Calculated properties

[r2SCAN+rVV10] NaCu5S3 (P6322): density = 5.13 g/cm³, energy above competing phases = -7 meV/atom, cohesive energy = 3.88 eV/atom, states at Fermi level = 0.06 per eV per atom
[r2SCAN+rVV10 shifted to the HSE06 gap] potassium thallium bromide (K3Tl2Br5) (No. 12): onset of direct absorption at 1 per μm = 4.48 eV, computed onset above band gap = 0.02 eV, onset of direct absorption at 10 per μm = 4.89 eV, direct absorption at 589 nm = 0.00 per μm, efficiency of an ideal solar cell 0.5 μm thick by direct absorption = 0.0 %
[r2SCAN+rVV10] cadmium indium tin arsenide (CdIn2SnAs4) (No. 121), absolute temperature 600 K: lattice thermal conductivity within one 100 nm grain (a) = 2.5 W/(m K), lattice thermal conductivity within one 100 nm grain (b) = 2.5 W/(m K), lattice thermal conductivity within one 100 nm grain (c) = 2.4 W/(m K)
[r2SCAN+D3(BJ)] C12H8Br2AuN4 (No. 2), pressurized to 7.5 GPa (remark: doubtful: the average over energy may be far from the value at the Fermi level itself, and can even change the other way): density of states within about 0.4 eV of the Fermi level = 0.103 states/eV per atom
[Boltzmann equation in r2SCAN+U] strontium tungsten oxide (SrW2O6) (No. 12) (remark: without scattering by spins): ratio of the best direction's lattice thermal conductivity to the worst's at 300 K by the Boltzmann equation in r2SCAN+U = 1.93, lattice thermal conductivity in its worst direction at 300 K by the Boltzmann equation in r2SCAN+U = 3.01 W/(m K), mean lattice thermal conductivity at 300 K by the Boltzmann equation in r2SCAN+U = 4.69 W/(m K)
[r2SCAN with HSE06 band edges] potassium manganese chromium oxide (K3MnCrO8) (No. 160), P-on-Cr substitution (PCr), assuming phase equilibrium with the bulk decomposition products (remark: further charges may be stable): formation energy with Fermi level at valence band top (charge 0) = 0.69 eV
[r2SCAN+U] europium plutonium fluoride (EuPuF6) (No. 166): electrons per atom (filled shells, Eu 5d) = 0.7, band centre from the Fermi level (filled shells, Eu 5d) = -5.70 eV, electrons per atom (filled shells, Eu 4f) = 6.5, band centre from the Fermi level (filled shells, Eu 4f) = -0.81 eV, electrons per atom (filled shells, Pu 6d) = 0.9, band centre from the Fermi level (filled shells, Pu 6d) = -5.81 eV
[r2SCAN+U] BaHgNiF6 (P-31c): electron density of states mass = 0.54 m_e, effective density of conduction states at 300 K = 1e+19 per cm³, distance to the next conduction band of its spin = 0.48 eV, distance to the conduction bottom of the other spin = 0.04 eV, hole mass = 44 m_e, hole density of states mass = 31 m_e
[r2SCAN meta-GGA] Er3B5O12 (No. 53): hole mass (along c) = 2.3 m_e, hole mass (along b) = 14 m_e, hole mass (along a) = 17 m_e
[r2SCAN meta-GGA] Mn6RuRh intermetallic (No. 123): states at the Fermi level = 0.44 per eV per atom
[r2SCAN+U] Ra4CaMn2MoO12 (No. 160): electron density of states mass = 11 m_e, effective density of conduction states at 300 K = 9.3e+20 per cm³, distance to the next conduction band of its spin = 0.01 eV, hole mass = 24 m_e, hole density of states mass = 13 m_e, effective density of valence states at 300 K = 1.2e+21 per cm³
[r2SCAN+rVV10] Fr2CoCrS4 (Fddd): sizes of spin moments (with spin-orbit coupling, Co) = 2.15 μB, sizes of spin moments (with spin-orbit coupling, Cr) = 1.69 μB, net spin moment (with spin-orbit coupling) = 1.00 μB per formula unit
[r2SCAN+SOC] ZrNi4Ag intermetallic (No. 216), -1.2% (001) biaxial strain: volume = 13 Å³ per atom
[r2SCAN + SOC] Fe2NiCu intermetallic (No. 47): orbital moments (spins along b, Ni) = 0.049 μB, orbital moments (spins along b, Cu) = 0.008 μB, orbital moments (spins along a, Ni) = 0.049 μB, orbital moments (spins along a, Cu) = 0.010 μB
[r2SCAN meta-GGA] TmPt2B (P6222): formation energy = -1.1 eV per atom
[HSE06 hybrid DFT] WMoO6 (Pm) (remark: doubtful: it includes the strain energy of another functional's geometry): formation energy = -1.9 eV per atom